Calculated properties

ZrScAg8 in P4/m / PET-OMat-S (machine-learned potential) / cell volume (Z = 1): 182.8 Å³
Fr4Au4Se3S in Imm2 / r2SCAN / cell volume: 911.5 Å³ / number of formula units Z: 2
ErNbO4 in I-4m2 / PBE / cell volume: 178.5 Å³ / number of formula units Z: 2
Ni3Li in Pm-3m / MACE-MPA-0 (machine-learned potential) / cell volume: 43.92 Å³ / number of formula units Z: 1
Y₂Cu₂MgS₅ in P2₁/c / r2SCAN / cell volume (80 atoms): 1525 Å³
tsumoite (bismuth monotelluride) / LDA / cell volume (12 atoms): 393.2 Å³
cubic perovskite strontium stannate / rev-vdW-DF2 / cell volume: 70.00 Å³ / number of formula units Z: 1
Ca₂Bi₂(PO₄)₃Cl in P1 / r2SCAN+rVV10 / cell volume: 282.0 Å³ / number of formula units Z: 1 / volume per atom: 14.10 Å³
Sc₃SeS₂ in Immm / r2SCAN / cell volume: 222.8 Å³ / number of formula units Z: 2 / volume per atom: 18.57 Å³
FGT in P6₃/mmc / r2SCAN+rVV10 / cell volume (12 atoms): 233.3 Å³
Ag₂PbS₃ in Cmc2₁ / AM05 / cell volume: 597.5 Å³ / number of formula units Z: 4
VNiSb in P6₃/mmc / PBEsol / cell volume (Z = 2): 86.93 Å³